DFT results

Within HSE06, SrMg$_{2}$PtGe in #107 is found to have a cell volume V (10 atoms) of 226.4 Å³ and a volume per atom of 22.64 Å³.
RuCoGa$_{2}$ in #123 was studied in GGA-PBEsol, where its cell volume V (4 atoms) equals 49.83 Å³.
Within r2SCAN+rVV10, C21H18O7 in P1 is found to have a cell volume V of 414.5 Å³ and a number of formula units Z of 1.
Fr$_{3}$LuF$_{6}$ in #87 was studied in GGA-PBEsol, where its cell volume V equals 476.4 Å³, its number of formula units Z equals 2 and its volume per atom equals 23.82 Å³.
Within AM05, Ti$_{2}$NbGe$_{6}$ in #21 is found to have a cell volume V (Z = 2) of 281.1 Å³ and a volume per atom of 15.62 Å³.
Within B3LYP, CaC2-I in I4/mmm is found to have a cell volume V (Z = 2) of 99.00 Å³.
Within HISS, Hg$_{4}$MgS$_{4}$Se in #160 is found to have a cell volume V (hexagonal axes) of 765.0 Å³ and a number of formula units Z of 3.
Within r²SCAN, SrCuIn$_{5}$ in #107 is found to have a cell volume V (Z = 6) of 1071 Å³.
Within BEEF-vdW, LuAsTe in P4/nmm is found to have a cell volume V of 148.2 Å³ and a number of formula units Z of 2.
Within r2SCAN+rVV10, Ce4B4I5 in C2/m is found to have a cell volume V (26 atoms) of 793.3 Å³.
Li$_{4}$Pd$_{2}$AgAl in #166 was studied in MACE-MPA-0 (machine-learned potential), where its cell volume V (hexagonal axes, 24 atoms) equals 340.8 Å³.
Pb$_{2}$Sn$_{2}$SeS$_{3}$ in #65 was studied in r2SCAN+rVV10+SOC, where its cell volume V equals 412.1 Å³ and its number of atoms in the cell equals 16.
Within GGA-PBEsol, Ag$_{3}$Cu$_{3}$In$_{2}$ in #25 is found to have a cell volume V (8 atoms) of 132.3 Å³ and a volume per atom of 16.54 Å³.
Within r²SCAN, Ca$_{3}$LaRh$_{2}$ in #12 is found to have a cell volume V (Z = 4) of 644.2 Å³ and a volume per atom of 26.84 Å³.
Ni$_{4}$InGe in #187 was studied in GGA-PBEsol, where its cell volume V (Z = 1) equals 74.63 Å³.
SnBiSbTe$_{4}$ in #160 was studied in LDA, where its cell volume V (hexagonal axes) equals 661.8 Å³ and its number of atoms in the cell equals 21.
NbTcSb in #216 was studied in r²SCAN, where its cell volume V (Z = 4) equals 241.2 Å³.
Within r²SCAN, Zr$_{7}$N$_{10}$ in #12 is found to have a cell volume V of 470.6 Å³ and a number of atoms in the cell of 34.
TiNb2 in P-3m1 was studied in r²SCAN, where its cell volume V equals 53.04 Å³ and its number of atoms in the cell equals 3.
MgNiGe$_{2}$ in #129 was studied in r²SCAN, where its cell volume V (8 atoms) equals 126.1 Å³.
Within GGA-PBE, ScW$_{2}$CoB$_{4}$ in #71 is found to have a cell volume V of 174.9 Å³ and a number of atoms in the cell of 16.
β-germanium(IV) nitride in #176 was studied in PET-OMAD-S (machine-learned potential), where its cell volume V (Z = 2) equals 173.1 Å³.
Within AM05, La2MgZnN in P4/mmm is found to have a cell volume V (5 atoms) of 110.8 Å³.
Ca2CoNiSi6 in P4mm was studied in r²SCAN, where its cell volume V equals 157.9 Å³ and its number of atoms in the cell equals 10.